{"compound": "Cu2Ba3O4Cl2", "space_group": "#51", "method": "r2SCAN with spin–orbit coupling", "O orbital magnetic moment (spin quantization axis along b) [Bohr magnetons]": -0.001, "O orbital magnetic moment (spin quantization axis along a) [Bohr magnetons]": -0.003}
{"compound": "Si (110) with a SnS (100) overlayer, fit 3", "method": "r2SCAN+rVV10", "separation work [J/m2]": 1.02, "shortest film–substrate distance [Å]": 2.17, "interfacial dipole energy [eV]": -0.914}
{"compound": "B2 CdSc", "space_group": "#221", "method": "DFT (r2SCAN)", "mean Bader basin volume V_Bader of Sc [Å³]": 13.2, "mean Bader basin volume V_Bader of Cd [Å³]": 30.5}
{"compound": "Cu2CdSnTe1.5S2.5", "space_group": "#121", "system": "disordered solid solution", "method": "r2SCAN+rVV10", "formation energy [eV/atom]": -0.39}
{"compound": "FeAgOSe", "space_group": "#129", "method": "DFT (r2SCAN)", "max. atomic-sphere spin moment m_s [Bohr magnetons]": 3.59}
{"compound": "GeSi3O8", "space_group": "#154", "system": "N_O, Wyckoff position 6c at (0.06, 0.85, 0.56)", "method": "r2SCAN with HSE06 band edges", "remark": "further charges may be stable", "no. of unpaired e⁻ (charge 0)": 1, "no. of unpaired e⁻ (charge -1)": 0.00}
{"compound": "Cs2InCmI6", "space_group": "#225", "method": "r2SCAN+rVV10 shifted to the HSE06 gap", "long-wavelength refractive index": 2.00, "ε_∞": 4.00, "refractive index at 589 nm": 2.11, "optical absorption edge at 1 μm⁻¹ (direct transitions only) [eV]": 2.85, "computed absorption edge offset above E_g [eV]": 0.23, "optical absorption edge at 10 μm⁻¹ (direct transitions only) [eV]": 4.07}
{"compound": "PtNiBr6", "space_group": "#148", "method": "DFT (r2SCAN)", "remark": "not the ground state", "max. atomic spin moment m_s [Bohr magnetons]": 1.473}
{"compound": "VSnTlI6", "space_group": "#149", "method": "r2SCAN with spin–orbit coupling", "orbital moment μ_L of V for spins parallel to the c axis [Bohr magnetons]": -0.041, "orbital moment μ_L of V with magnetisation parallel to [1 −1 0] [Bohr magnetons]": -0.033}
{"compound": "Mo (110)/bixbyite-type Sc2O3 (110) interface", "method": "r2SCAN+rVV10", "interfacial distance [Å]": 1.78}
{"compound": "MoCdTeO6", "space_group": "#113", "method": "r2SCAN+rVV10", "hydrostatic pressure coefficient of the energy gap [meV/GPa]": -48.0, "computed volumetric deformation potential of the energy gap [eV]": 3.09, "computed change in the smallest direct energy gap per unit volumetric strain [eV]": 2.61, "bulk modulus [GPa]": 64.3}
{"compound": "Ti3TaS8", "space_group": "R-3m", "method": "r2SCAN+rVV10", "absorption cross section per unit volume of a small sphere in water from 400 to 700 nm [μm²/μm³]": 18, "absorption cross section per unit volume of a small sphere in water from 700 to 1350 nm [μm²/μm³]": 4.1}
{"compound": "ZnBeSe2", "space_group": "#122", "method": "DFT (r2SCAN)", "ρ [g cm⁻³]": 4.880, "average nearest-neighbor distance ⟨d_NN⟩ [Å]": 2.296, "unit-cell parameter a [Å]": 5.434, "unit-cell edge length c [Å]": 10.71, "Zn-site bond length averaged over the 4 nearest neighbours [Å]": 2.444}
{"compound": "cubic Sc2O3", "system": "Na_i", "method": "DD-RSH-CAM", "remark": "further charges may be stable", "0–0 transition energy for hole capture starting from charge state 0 [eV]": 6.11, "E_rel (h⁺ capture at q = 0) [eV]": 1.23, "average phonon energy ⟨ħω⟩ for hole trapping at a defect of charge 0 [meV]": 62, "lower-bound Huang-Rhys factor for capture of a hole by the defect with charge 0": 19.8, "classical barrier for nonradiative hole capture in charge state 0 [eV]": 4.82, "free-to-bound emission peak (radiative hole capture, initial q = 0) [eV]": 4.88}
{"compound": "ZrPaN3", "space_group": "#12", "method": "hybrid DFT (HSE06)", "computed E_g^dir [eV]": 2.50, "computed band-gap energy (incl. SOC) [eV]": 2.25, "computed smallest same-k valence-to-conduction gap with SOC [eV]": 2.49}
{"compound": "ZrHf4N4", "space_group": "#87", "method": "DFT (r2SCAN)", "hafnium electric field gradient (V_zz) [×10²¹ V/m²]": 3.00, "EFG asymmetry (Hf)": 0.86, "magnitude of C_Q(Hf) [MHz]": 244, "highest NQR transition frequency for Hf [MHz]": 48.2, "zirconium electric field gradient (V_zz) [×10²¹ V/m²]": 4.45, "EFG asymmetry (Zr)": 0.00}